Compound	Space group	Functional	Result
Sc₂Se₃	#166	LDA	cell volume V (hexagonal axes) 339.4 Å³; number of atoms in the cell 15; volume per atom 22.62 Å³
Cd₃S₂Te	#44	MS1	cell volume V (12 atoms) 343.4 Å³; volume per atom 28.62 Å³
CoIr2Ni3Si6	P4mm	MACE-MPA-0 (machine-learned potential)	cell volume V 148.5 Å³; number of formula units Z 1
MgBaLi₃	#5	r2SCAN	cell volume V (Z = 6) 905.4 Å³; volume per atom 30.18 Å³
ThCs₂Cl₆	#225	PBEsol	cell volume V 1217 Å³; number of formula units Z 4
V2GaC	R3m	r2SCAN	cell volume V (hexagonal axes, Z = 3) 141.2 Å³; volume per atom 11.76 Å³
La2CdZnBi2O2	P-4m2	BEEF-vdW	cell volume V 193.1 Å³; number of atoms in the cell 8
Ir₃Mg	#44	HSE12	cell volume V (Z = 2) 112.9 Å³
InSbTe₃	#8	rVV10	cell volume V (Z = 2) 336.8 Å³; volume per atom 33.68 Å³
CoBa₂SO₆	#5	PBE+U	cell volume V (40 atoms) 512.8 Å³; volume per atom 12.82 Å³
PdBi₂BaO₅	#127	AM05	cell volume V 265.8 Å³; number of formula units Z 2
Hf₄Lu₂C₃N₃	#10	PBEsol	cell volume V 147.5 Å³; number of formula units Z 1; volume per atom 12.30 Å³
FeRbSe₂	#119	HSE06	cell volume V 222.9 Å³; number of formula units Z 2
Bi6MoO12	R-3	HSE06	cell volume V (hexagonal axes) 887.5 Å³; number of atoms in the cell 57
Sn₇InCu₄Rh₄Zr₈	#3	r2SCAN	cell volume V 492.7 Å³; number of formula units Z 1; volume per atom 20.53 Å³
InBF₄	#60	r²SCAN+rVV10	cell volume V (24 atoms) 365.8 Å³; volume per atom 15.24 Å³
ordered Si₀.₅Sn₀.₅	#9	PET-OMAD-S (machine-learned potential)	cell volume V 634.6 Å³; number of atoms in the cell 24; volume per atom 26.44 Å³
HfTe	P-6m2	PET-OMat-S (machine-learned potential)	cell volume V (2 atoms) 47.25 Å³
ZnCd₃Se₄	#6	PET-OMAD-S+D3(BJ) (machine-learned potential)	cell volume V 206.0 Å³; number of formula units Z 1
Cs₃FrAt₄	#229	HSE06	cell volume V 861.7 Å³; number of atoms in the cell 16; volume per atom 53.86 Å³
NbAlBa₂O₆	#123	PBE	cell volume V (10 atoms) 132.0 Å³
HgSe	#31	r2SCAN	cell volume V 331.4 Å³; number of formula units Z 6
SiO₂	#155	non-SCC DFTB (tight binding)	cell volume V (hexagonal axes, 27 atoms) 408.3 Å³
hexagonal InGaO3	P63/mmc	WC	cell volume V 117.9 Å³; number of formula units Z 2; volume per atom 11.79 Å³